Simulation summary

According to r2SCAN + spin-orbit coupling, trigonal Sr2CaBi2 in P-3m1, #164 (remark: The undoped crystal's own electrons and holes change the coefficient by 10 μV/K or more up to 10¹⁸ per cm³ at 600 K and up to 10¹⁹ at 900 K, and the second set's often at heavier doping and lower temperature too. Those values hang on the gap, and on giving electrons and holes the same relaxation time. r2SCAN usually makes a gap too narrow. HSE06 gives these bands a gap of 0.32 eV) has a thermopower S (undoped, T = 300 K) of -218 μV K⁻¹, a thermopower S (undoped, T = 600 K) of -104 μV K⁻¹ and a thermopower S (undoped, T = 900 K) of -72 μV K⁻¹.

According to r2SCAN + spin-orbit coupling, rhombohedral Sb2Se3 in R-3c, #167 (remark: The undoped crystal's own electrons and holes change the coefficient by 10 μV/K or more up to 10¹⁸ per cm³ at 300 K, up to 10¹⁹ at 600 K and up to 10²⁰ at 900 K, and the second set's often at heavier doping and lower temperature too. Those values, of which some even have their sign reversed, hang on the gap, and on giving electrons and holes the same relaxation time. r2SCAN usually makes a gap too narrow. HSE06 gives these bands a gap of 0.30 eV) has a S_a (undoped, 300 K) of -23 μV K⁻¹, a S_a (undoped, 600 K) of -14 μV K⁻¹, a S_a (undoped, 900 K) of -9 μV K⁻¹, a Seebeck coefficient S_c of the undoped material at 300 K of -125 μV K⁻¹, a Seebeck coefficient S_c of the undoped material at 600 K of -132 μV K⁻¹ and a Seebeck coefficient S_c of the undoped material at 900 K of -123 μV K⁻¹.

At the r2SCAN + spin-orbit coupling level, orthorhombic K2NaGaP2 in Ibam, #72 shows a thermopower S (undoped, T = 900 K) of -631 μV K⁻¹.

According to HSE06 + spin-orbit coupling, InSe2 in C2/m has a Seebeck coefficient α (undoped, direction of maximum σ, T = 900 K) of 36 μV K⁻¹, a Seebeck coefficient α without doping (second most conductive axis, T = 600 K) of -676 μV K⁻¹, a Seebeck coefficient α without doping (second most conductive axis, T = 900 K) of -499 μV K⁻¹, an undoped Seebeck coefficient along the third-best conducting direction at 600 K of -574 μV K⁻¹ and an undoped Seebeck coefficient along the third-best conducting direction at 900 K of -416 μV K⁻¹.

At the r2SCAN + spin-orbit coupling level, MgCd7Te8 in F-43m shows a thermopower S (undoped, T = 600 K) of -662 μV K⁻¹ and a thermopower S (undoped, T = 900 K) of -431 μV K⁻¹.

According to r2SCAN + spin-orbit coupling, orthorhombic SrS3 in Aea2, #41 has a thermopower S (undoped, T = 900 K) of 195 μV K⁻¹.

According to HSE06 + spin-orbit coupling, alpha-RuP4 in P2_1/c, #14 has a Seebeck coefficient α (undoped, direction of maximum σ, T = 900 K) of 369 μV K⁻¹, a Seebeck coefficient α without doping (second most conductive axis, T = 900 K) of -109 μV K⁻¹ and an undoped Seebeck coefficient along the third-best conducting direction at 900 K of 352 μV K⁻¹.

According to r2SCAN + spin-orbit coupling, B2 HfRu (remark: The undoped crystal's own electrons and holes change the coefficient by 10 μV/K or more up to 10²¹ per cm³ at 300 K, up to 10²¹ at 600 K and up to 10²¹ at 900 K, and the second set's often at heavier doping and lower temperature too. Those values hang on the overlap, and on giving electrons and holes the same relaxation time) has a thermopower S (undoped, T = 300 K) of 5 μV K⁻¹, a thermopower S (undoped, T = 600 K) of 9 μV K⁻¹ and a thermopower S (undoped, T = 900 K) of 10 μV K⁻¹.

According to r2SCAN + spin-orbit coupling, rock-salt ScAs in Fm-3m (remark: The undoped crystal's own electrons and holes change the coefficient by 10 μV/K or more up to 10²¹ per cm³ at 300 K, up to 10²¹ at 600 K and up to 10²¹ at 900 K, and the second set's often at heavier doping and lower temperature too. Those values, of which some even have their sign reversed, hang on the overlap, and on giving electrons and holes the same relaxation time. r2SCAN can close a real gap. HSE06 gives these bands no gap) has a thermopower S (undoped, T = 300 K) of -5 μV K⁻¹, a thermopower S (undoped, T = 600 K) of -10 μV K⁻¹ and a thermopower S (undoped, T = 900 K) of -14 μV K⁻¹.

According to HSE06 + spin-orbit coupling, TeSe in P1 has a thermopower S (undoped, T = 900 K) of 90 μV K⁻¹.

At the r2SCAN + spin-orbit coupling level, monoclinic CuBSeS in Cc, #9 shows a Seebeck coefficient α (undoped, direction of maximum σ, T = 900 K) of 95 μV K⁻¹, a Seebeck coefficient α without doping (second most conductive axis, T = 900 K) of -470 μV K⁻¹ and an undoped Seebeck coefficient along the third-best conducting direction at 900 K of -653 μV K⁻¹.

At the r2SCAN + spin-orbit coupling level, trigonal BaCa2Bi2 in P-3m1, #164 (remark: The undoped crystal's own electrons and holes change the coefficient by 10 μV/K or more up to 10¹⁸ per cm³ at 900 K, and the second set's often at heavier doping and lower temperature too. Those values hang on the gap, and on giving electrons and holes the same relaxation time. r2SCAN usually makes a gap too narrow. HSE06 gives these bands a gap of 1.18 eV) shows a thermopower S (undoped, T = 600 K) of -443 μV K⁻¹ and a thermopower S (undoped, T = 900 K) of -388 μV K⁻¹.